Calculated properties

## Mg2ZnAs2 (P3m1), temperature: 900, carriers: electrons, doping: 19
strained cells' stresses (r²SCAN+rVV10) results
longitudinal (P-wave) modulus fed into AMSET: 108 GPa

## Sr2PN3 (Cmcm)
HSE06 hybrid DFT results
calculated minimum direct energy gap: 3.07 eV
calculated electronic band gap E_g with SOC included: 2.83 eV

## Zr3Al3C5 (P6_3/mmc), (10-11) face, Zr termination above Zr and C and, on the other side, Zr termination above C
r2SCAN meta-GGA results
mean specific surface energy: 3.19 J m⁻²
directionally averaged mean tensile surface stress f: -1.4 N/m

## K2NpI6 (R-3)
r²SCAN+rVV10 results
I quadrupolar coupling constant C_Q (absolute value): 218 MHz
highest pure quadrupole resonance frequency of iodine: 65.1 MHz

## Fe2Rh (I4/mmm)
r2SCAN meta-GGA results
average QTAIM charge of Fe: 0.34 e
average QTAIM charge of Rh: -0.68 e

## Cs2HfMo3O12 (R32), temperature: 300
Boltzmann equation in PET-MAD, on a structure that the potential relaxed and DFT didn't results
mean lattice thermal conductivity κ_L at 300 K (BTE, machine learning potential): 1.51 W/m·K
lattice contribution to the thermal conductivity at 300 K, maximum over all directions (Boltzmann transport, machine-learnt potential): 1.83 W/m·K
lowest principal lattice thermal conductivity (LTC) at 300 K from a phonon BTE calculation with a machine learning potential (MLP): 1.34 W/m·K
κ_L,max/κ_L,min at 300 K (MLIP, BTE): 1.36
isotopically pure mean κ_L at 300 K (MLIP, BTE): 1.51 W/m·K
average phonon linewidth as a percentage of frequency at 300 K from a BTE calculation with a machine learning potential (MLP): 2.99 %

## CaLaSi4 (I-4m2)
r2SCAN meta-GGA results
shortest Si–Si bond length: 2.30 Å
closest Ca–Si contact distance: 3.10 Å
closest La–Si contact distance: 3.10 Å

## Ag2Al (P2_1/m)
GGA-PBEsol results
lowest zone-center optical phonon frequency (negative if imaginary): 61.98 cm⁻¹

## Zn2PN3 (Cmc21), (100) surface
r²SCAN+rVV10 results
γ_surf: 1.63 J m⁻²

## SrCuSbSe3 (P2_1/m)
r²SCAN and r²SCAN+rVV10 results
low-frequency dielectric constant: 48.4

## Na3CoGa3O8 (R-3m)
r²SCAN+U results
EFG tensor eigenvalue V_zz for Na: -1.43 ×10²¹ V/m²
Na quadrupolar asymmetry parameter η_Q: 0.22
Na quadrupolar coupling constant C_Q (absolute value): 3.61 MHz
highest pure quadrupole resonance frequency of sodium: 1.82 MHz
EFG tensor eigenvalue V_zz for Co: 14.2 ×10²¹ V/m²
Co quadrupolar asymmetry parameter η_Q: 0.00

## MgPt6Sn (P4/mmm)
r2SCAN meta-GGA results
per-atom electron population of the occupied Pt(5d) states: 9.0
centre of gravity of the occupied Pt 5d states with respect to the Fermi energy: -3.30 eV
per-atom electron population of the occupied Sn(5s) states: 1.5
centre of gravity of the occupied Sn 5s states with respect to the Fermi energy: -7.72 eV
per-atom electron population of the occupied Sn(5p) states: 2.5
centre of gravity of the occupied Sn 5p states with respect to the Fermi energy: -5.20 eV

## Y2RuAl3 (R-3m)
r2SCAN meta-GGA results
interband ε_2 at 3 eV: 12
interband ε_2 at 5 eV: 9.2

## Y3ScO6 (R-3), Y 3d5/2
HSE06 hybrid DFT results
core-level binding energy referenced to the VBM: 152.79 eV

## α-(UO2)2(C2O4)(OH)2·2H2O, hole carriers
r²SCAN+SOC results
thermopower at 900 K for a doping level of 1e+18 cm⁻³: 770 μV/K
thermopower at 900 K for a doping level of 1e+19 cm⁻³: 572 μV/K
thermopower at 900 K for a doping level of 1e+20 cm⁻³: 373 μV/K
thermopower at 900 K for a doping level of 1e+21 cm⁻³: 170 μV/K

## CsPO2F2 (Pnma)
r2SCAN meta-GGA results
enthalpy of formation: -2.72 eV per atom